Cu4Sn (I4/m), -1.6% biaxial strain parallel to (001)
functional: HSE06
calculated energy band gap: 0.00 eV